DFT results

Within r²SCAN, LiScHfO4 [Imma, orthorhombic] is found to have an E_hull of 80 meV/atom, a cohesive energy per atom of 6.74 eV/atom, a volumetric mass density of 5.61 g cm⁻³ and a formation energy per atom including spin-orbit coupling of -3.404 eV/atom.
Within r2SCAN+U, La3Mo14O30 [P1, triclinic] is found to have an E_hull of 76 meV/atom and a volumetric mass density of 6.38 g cm⁻³.
C5H8FNO2 [P2_12_12_1, orthorhombic] was studied in r2SCAN+rVV10, where its E_hull equals 201 meV/atom, its cohesive energy per atom equals 4.55 eV/atom and its volumetric mass density equals 1.65 g cm⁻³.
Within r²SCAN, Ba3Np2PuO9 [C2/m, monoclinic] is found to have an E_hull of 30 meV/atom, a cohesive energy per atom of 6.28 eV/atom, a volumetric mass density of 8.20 g cm⁻³ and a formation energy per atom including spin-orbit coupling of -3.367 eV/atom.
Within r2SCAN+U, TiSb3(PO4)6 [R3, rhombohedral] is found to have an E_hull of 20 meV/atom, a volumetric mass density of 3.56 g cm⁻³ and a formation energy per atom including spin-orbit coupling of -2.266 eV/atom.
C7H13NO2 [P-1, triclinic] was studied in r2SCAN+rVV10, where its E_hull equals 72 meV/atom, its cohesive energy per atom equals 4.48 eV/atom and its volumetric mass density equals 1.39 g cm⁻³.
RbTl2MoCl8 [P2/m, monoclinic] was studied in r2SCAN+U+rVV10, where its E_hull equals 97 meV/atom, its volumetric mass density equals 4.31 g cm⁻³ and its formation energy per atom including spin-orbit coupling equals -1.214 eV/atom.
AgAlGeO4 [I-4, tetragonal] was studied in r²SCAN, where its E_hull equals 63 meV/atom, its cohesive energy per atom equals 5.06 eV/atom and its volumetric mass density equals 4.50 g cm⁻³.
Tl2VF5 [C2/c, monoclinic] was studied in r2SCAN+U, where its E_hull equals 0.0 meV/atom, its volumetric mass density equals 6.83 g cm⁻³ and its formation energy per atom including spin-orbit coupling equals -2.565 eV/atom.
Within r2SCAN+U, SrLaFeSnO6 [Pc, monoclinic] is found to have an E_hull of 24 meV/atom, a volumetric mass density of 6.45 g cm⁻³ and a formation energy per atom including spin-orbit coupling of -2.683 eV/atom.
Within r²SCAN, SrEuSi [Pnma, orthorhombic] is found to have an E_hull of 0.0 meV/atom, a cohesive energy per atom of 3.39 eV/atom and a volumetric mass density of 4.70 g cm⁻³.
NiNb2O6 [C2/m, monoclinic] was studied in r2SCAN+U, where its E_hull equals 65 meV/atom and its volumetric mass density equals 5.55 g cm⁻³.